| compound | space group | functional | calculated G₀W₀ quasiparticle gap (excitonic effects neglected) [eV] |
|---|---|---|---|
| kyawthuite (BiSbO4) | C2/c | G0W0@r2SCAN, before the exciton | 4.64 |